Simulation summary

r2SCAN+rVV10 predicts that Be2BiBr8Cs (R-3) has an electron DOS effective mass of 5.2 m0, an effective density of states at the conduction band edge at 300 K of 3e+20 cm⁻³, an energy separation to the next conduction band of 0.00 eV, a hole effective mass mp* of 5.7 m0, a density of states effective mass of holes of 12 m0 and a NV (300 K) of 1.1e+21 cm⁻³.

PBEsol predicts that NbRu3VW (P4mm) has a volume of 14.4 Å³/atom.

r2SCAN+rVV10 with HSE06 band edges gives a substitutional F impurity at the Se site (F_Se) in Cd3Se4Zn (P-43m) (at the allowed chemical potentials that minimize its formation energy) an energy of formation for net charge +1 with the electron chemical potential at the VBM of 0.00 eV and an energy of formation for net charge -1 with the electron chemical potential at the VBM of 2.96 eV.

r2SCAN gives Cd2K2OSe2 (C2/m) (+1.5% (010) biaxial strain) a strain energy per atom of 1.948 meV atom⁻¹ and an average in-plane stress (tensile positive) of 0.807 GPa.

r2SCAN+rVV10 gives CaInOSr2 (P4/mmm) (remark: metallic, and in good metals electrons carry most of the heat) a κe at 300 K (Wiedemann–Franz, r2SCAN) of 19 W m-1 K-1, a ratio of bulk to shear moduli (K/G) of 1.44, a longitudinal wave speed cL of 4.53 km s⁻¹, a transverse acoustic velocity of 2.72 km s⁻¹, an average speed of sound of 3.01 km s⁻¹, a TD of 302 K and a κL,min of 0.63 W m-1 K-1.

r2SCAN+rVV10 gives a-Ga17.4In10.5Zn7.3Sn5.3O59.6 (remark: a learned potential made the glass) a volumetric mass density of 5.878 g/cc, an E of 112.040 GPa, a cation coordination number (mean) of 4.889, a mean bond length of 2.007 Å and a formation energy of -1.838 eV atom⁻¹.

r2SCAN gives TmAu (Cmcm) an unscreened plasma frequency of 4.13 eV, a Fermi velocity vF (rms) of 4.73 ×10⁵ m/s, an electrical resistivity times electron MFP of 14.7 ×10⁻¹⁶ Ω m², a min. plasma freq. of 3.78 eV, an ωp,max of 4.39 eV and a resistivity scaling figure of merit ρλ for the best axis of 13.4 ×10⁻¹⁶ Ω m².

HSE06+D3 predicts that Bi2ClH2I3 (P3m1) has a calculated bandgap of 1.51 eV.